Simulation summary

InAs (indium arsenide)
functional: r2SCAN+rVV10
mean on site force constant (In): 130 N/m
mean on site force constant (As): 152 N/m

FeGa₃ (iron trigallide) (P4₂/mnm, tetragonal)
functional: r2SCAN with spin–orbit coupling
remark: The undoped crystal's own electrons and holes change the coefficient by 10 μV/K or more up to 10¹⁹ per cm³ at 600 K and up to 10²⁰ at 900 K, and the second set's often at heavier doping and lower temperature too. Those values, of which some even have their sign reversed, hang on the gap, and on giving electrons and holes the same relaxation time. HSE06 gives these bands a gap of 0.94 eV
undoped Seebeck coefficient with scattering by density of states (300 K): -540 μV/K
undoped Seebeck coefficient with scattering by density of states (600 K): -173 μV/K
undoped Seebeck coefficient with scattering by density of states (900 K): -116 μV/K

CuSbS₃ (R3̄, rhombohedral)
functional: DD-RSH-CAM with spin-orbit coupling
computed excess of the least direct gap over the band gap by DD-RSH-CAM: 0.06 eV

double perovskite MoLa₂LiO₆
functional: r2SCAN+U
shear modulus: 51.7 GPa
Young's modulus: 133 GPa
Poisson ratio: 0.28
density: 6.27 g/cm³
hydrostatic bulk modulus: 98.1 GPa
universal anisotropy index: 0.60

Ruddlesden-Popper ZrBa₂O₄, +1% strain applied along the [001] axis
functional: HSE06
computed band gap: 4.7 eV

Ti2Co3Zn2 (R-3m)
functional: r2SCAN with spin–orbit coupling
orbital moments (spins along a, Ti): -0.007 μB

CoNi₂S₆ (C2/m, monoclinic)
functional: r2SCAN+rVV10
quadrupole coupling size (Co): 32.7 MHz
highest NQR line (Co): 6.96 MHz

C₁₀H₁₆N₂O₇ (P1, triclinic)
functional: r2SCAN+rVV10
electron density of states mass: 11 m_e
effective density of conduction states at 300 K: 9.4e+20 per cm³
distance to the next conduction band: 0.26 eV
hole mass: 29 m_e
hole density of states mass: 14 m_e
effective density of valence states at 300 K: 1.3e+21 per cm³

Ir₄ZrMg₃ (Im3̄m, cubic)
functional: r2SCAN
permittivity at 633 nm (ε1): 4.6
permittivity at 633 nm (ε2): 20

Ir₅NbTa₃ (Imm2, orthorhombic)
functional: r2SCAN+SOC
remark: doubtful: it includes the strain energy of another functional's geometry
energy of mixing from Ta4Ir5 and Nb4Ir5 in the I4/mmm structure: -2.846 meV/atom

Ca2SnO4 (Imma), O vacancy, site 8h at 0 0.04 0.25, in the growth that favours it most
functional: r2SCAN with HSE06 band edges
remark: further charges may be stable
formation energy with Fermi level at valence band top (charge +2): -2.90 eV
formation energy with Fermi level at valence band top (charge +1): -0.61 eV
formation energy with Fermi level at valence band top (charge 0): 1.96 eV

CuNi₂Ba (R3m, rhombohedral)
functional: r2SCAN
colour CIELAB (L*): 78
colour CIELAB (a*): 1
colour CIELAB (b*): 1
colour CIELAB (C*): 1

C10H12S4 (P-1)
functional: r2SCAN+rVV10
energy above hull: 165 meV/atom
cohesive energy: 4.50 eV/atom
density: 1.60 g/cm³

TlBiTe₂ (thallium bismuth telluride) (R3̄m, rhombohedral), (101̄1) face, outermost layer a half-occupied layer of Bi, subsurface Te, from the bulk band edges
functional: HSE06
surface electron affinity: 3.8 eV

Al₂VTi (I4/mmm, tetragonal)
functional: PBEsol
density of states within about 0.2 eV of the Fermi level: 0.707 states/eV per atom
mean Fermi velocity: 3.353 10⁵ m/s
shear modulus (Hill average): 65.06 GPa
Young's modulus (Hill average): 168.4 GPa
elastic constant C11: 167.4 GPa
elastic constant C12: 136.7 GPa

Hf3Ge2 (P4/mbm), Mg substituting for Ge, 1 in 12
functional: vdW-DF-cx
density of states within about 0.4 eV of the Fermi level: 0.706 states/eV per atom

Ba₂SeS (Pmmn, orthorhombic)
functional: r2SCAN+rVV10
bulk over shear modulus: 1.74
longitudinal sound speed: 4.06 km/s
transverse sound speed: 2.32 km/s
mean sound speed: 2.57 km/s
Debye temperature: 236 K
minimum lattice thermal conductivity: 0.46 W/(m K)

ZnPbSSe (R3m, rhombohedral), under 0.5 GPa pressure
functional: rev-vdW-DF2
volume: 27 Å³/atom

ZnRh₂TiLa (I4̄m2, tetragonal)
functional: OFR2
formation energy: -0.6 eV/atom

C₁₆H₁₂Cu₂HgI₄N₂S (C2/c, monoclinic)
functional: r2SCAN+rVV10
electrons per atom (filled shells, Hg 5d): 10
band centre from the valence band top (filled shells, Hg 5d): -6.63 eV
electrons per atom (filled shells, C 2p): 2.7
band centre from the valence band top (filled shells, C 2p): -5.71 eV
electrons per atom (filled shells, S 3p): 3.9
band centre from the valence band top (filled shells, S 3p): -4.81 eV

Ag₃Pt (Pm3̄m, cubic)
functional: r2SCAN
plasma energy: 7.1 eV
root mean square Fermi speed: 1.01 ×10⁶ m/s
coupling weighted logarithmic mean phonon energy: 12 meV
coupling weighted root mean square phonon energy: 14 meV
lambda times mean square phonon energy: 25 meV²
phonon energy below which half of lambda lies: 13 meV

V₄KO₁₀ (Cmcm, orthorhombic)
functional: r2SCAN
density: 3.37 g/cm³
energy above competing phases: -4 meV/atom
cohesive energy: 5.75 eV/atom
states at Fermi level: 0.14 per eV per atom

RuScSi (P6̄2m, hexagonal)
functional: r2SCAN
volume: 15 Å³/atom

Ni6IrZn3 (P21/m)
functional: r2SCAN
states at the Fermi level per eV per atom of its element (Ni 3d): 0.86
states at the Fermi level per eV per atom of its element (Ir 5d): 1.20
states at the Fermi level per eV per atom of its element (Zn 3d): 0.010